Computed values

- Sm6MgGe2S14 in No. 143: DFT-r2SCAN unit cell volume (Z = 1) 507.6 Å³
- CaPt2BP in No. 107: PET-OMat-S (machine-learned potential) unit-cell volume 150.7 Å³, number of formula units Z 2
- YCl in R-3m: PBE+D3(BJ) unit-cell volume (hexagonal axes, Z = 6) 328.2 Å³
- ordered Mg0.5Cd0.5PbO2 in No. 25: HSE06+D3 (remark: doubtful: it relaxed to a cell whose proportions differ from the given one's by over 8%) volume of the unit cell (8 atoms) 151.0 Å³
- YB4 in P4/mbm: r2SCAN+D4 cell volume (20 atoms) 200.8 Å³, volume per atom 10.04 Å³
- ZrSnHf4O12 in No. 23: SevenNet-l3i5 (machine-learned potential) volume of the conventional unit cell (Z = 2) 907.0 Å³
- Ru2CuAl6 in No. 164: DFT-r2SCAN unit cell volume 146.8 Å³, number of formula units Z 1
- Ta2NbB6 in No. 191: DFT-r2SCAN volume of the conventional unit cell (9 atoms) 82.36 Å³